Computed values

| crystal | space group | theory | remark | magnetic moment [μB/formula unit] |
|---|---|---|---|---|
| Ba4O6Sn | R-3c | HSEsol | - | 0.00 |
| NdSi2Zn2 | I4/mmm | LDA | other calculations of this phase find no net moment | 3.57 |
| YOs2P2 | I4/mmm | GGA-PBE | - | 0.00 |
| germanium dioxide (GeO2) | C2/c | B3LYP | - | 0.00 |
| Cr2InO6Ta | R3 | GGA-PBEsol | another spin order may be lower | 1.96 |
| Cs2NaS4Ta | Fddd | r²SCAN | - | 0.00 |
| Cu7V | Fm-3m | LDA | another spin order may be lower | 2.65 |
| GdRh2Si2 | I4/mmm | r2SCAN+D3 | in its own antiferromagnetic order | 0.00 |